Compound, Symmetry, System, Functional, Result
Hf2ZrC3, "P-3m1, no. 164", -, r2SCAN, phonon entropy Sph(50 K) 5.4 J/(mol K); phonon entropy Sph(100 K) 27.0 J/(mol K); phonon entropy Sph(200 K) 73.2 J/(mol K); phonon entropy Sph(298 K) 113.4 J/(mol K); phonon entropy Sph(600 K) 202.8 J/(mol K); phonon entropy Sph(1000 K) 275.4 J/(mol K)
ordered YAs0.5P0.5, "R-3m, no. 166", -, r2SCAN, energy above hull (E_hull) 3 meV per atom; cohesive energy 5.46 eV per atom; total DOS at the Fermi energy 0.08 per eV per atom; bare electronic specific heat coefficient γ 0.36 mJ/(mol K²); D_calc 4.95 g/cc
CaBiO3, "R3, no. 146", -, r2SCAN, phonon entropy Sph(50 K) 10.0 J/(mol K); phonon entropy Sph(100 K) 32.5 J/(mol K); phonon entropy Sph(200 K) 80.0 J/(mol K); phonon entropy Sph(298 K) 118.5 J/(mol K); phonon entropy Sph(600 K) 197.0 J/(mol K); phonon entropy Sph(1000 K) 259.0 J/(mol K)
Na3PTe4, "I-43m, no. 217", -, r2SCAN+rVV10, energy above hull (E_hull) 42 meV per atom; cohesive energy 2.73 eV per atom; total DOS at the Fermi energy 0.05 per eV per atom; bare electronic specific heat coefficient γ 0.88 mJ/(mol K²); D_calc 4.25 g/cc; SOC-corrected formation energy -0.608 eV per atom
Ta2Ga3Al4, "C2/m, no. 12", -, r2SCAN, energy above hull (E_hull) 95 meV per atom; cohesive energy 4.53 eV per atom; total DOS at the Fermi energy 0.33 per eV per atom; bare electronic specific heat coefficient γ 7.02 mJ/(mol K²); D_calc 7.91 g/cc; SOC-corrected formation energy -0.213 eV per atom
NaRa4B3N6, Im-3m, -, "r2SCAN, harmonic", "band-edge frequency ratio f_upper/f_lower of the first phononic bandgap calculated with r2SCAN (1 if no gap exists) 1.81; zero-point energy (r2SCAN) 70.8 meV per atom; lattice vibrational entropy (r2SCAN, T = 298 K) 409 J/(mol K)"
Ti6AuGa5, "Immm, no. 71", -, r2SCAN, energy above hull (E_hull) 0.0 meV per atom; cohesive energy 4.33 eV per atom; total DOS at the Fermi energy 0.45 per eV per atom; bare electronic specific heat coefficient γ 12.8 mJ/(mol K²); D_calc 7.33 g/cc; SOC-corrected formation energy -0.531 eV per atom
La2Au2Ga3, "C2/m, no. 12", -, r2SCAN, energy above hull (E_hull) 116 meV per atom; cohesive energy 4.04 eV per atom; total DOS at the Fermi energy 0.58 per eV per atom; bare electronic specific heat coefficient γ 9.52 mJ/(mol K²); D_calc 9.43 g/cc; SOC-corrected formation energy -0.742 eV per atom
La6Sn3O2, "I4/mmm, no. 139", -, r2SCAN, energy above hull (E_hull) 28 meV per atom; cohesive energy 5.25 eV per atom; total DOS at the Fermi energy 0.49 per eV per atom; bare electronic specific heat coefficient γ 12.6 mJ/(mol K²); D_calc 6.30 g/cc; SOC-corrected formation energy -1.705 eV per atom
Eu2Sn, "P63/mmc, no. 194", -, r2SCAN, energy above hull (E_hull) 0.0 meV per atom; cohesive energy 3.28 eV per atom; total DOS at the Fermi energy 0.39 per eV per atom; bare electronic specific heat coefficient γ 2.76 mJ/(mol K²); D_calc 7.26 g/cc; SOC-corrected formation energy -0.745 eV per atom
GeReS3, P21/c, element: Ge, "a learned potential, harmonic, on a structure that the potential relaxed and DFT didn't", upper edge divided by lower edge of the lowest-frequency gap in the phonon spectrum computed with a machine-learning force field (1 without a gap) 1.06; vibrational zero-point energy calculated with a machine learning force field 46.0 meV per atom; vibrational entropy at 298 K by a learned potential 131.0 J/(mol K); Ge phonon band center (MLIP) 148 cm-1; MLIP-predicted per-axis RMS thermal displacement of Ge atoms at 298 K 0.118 Å
CoAgAl5, "Cm, no. 8", -, PBEsol+DMFT, electronic heat capacity coefficient 13.517 mJ/(mol K²)